Compound; Space group; Functional; Maximum local magnetic moment [Bohr magnetons]; μ_0M [T]; Absolute spin polarisation at the Fermi level [%]; Lowest energy among non-FM spin configurations, referenced to FM [meV per magnetic atom]
Sc5CuAs3; P63/mcm; DFT-PBE; 0.21; 0.00; 0.0; 0.0